[r2SCAN meta-GGA] ScRu6P4 in P-6m2: mean Bader charge on scandium atoms = 1.68 e, mean Bader charge on ruthenium atoms = -0.03 e, mean Bader charge on phosphorus atoms = -0.37 e
[r2SCAN + spin-orbit coupling] Pd2Pt in P-3m1: magnetic polarization J (spin only) = 0.28 T